| compound | symmetry | functional | E above hull [meV/atom] | E_coh [eV per atom] | density [g/cc] | ΔHf (incl. SOC) [eV per atom] |
|---|---|---|---|---|---|---|
| tetragonal K₂TlGaO₄ | I4̄ | r2SCAN | 50 | 3.81 | 5.12 | -1.557 |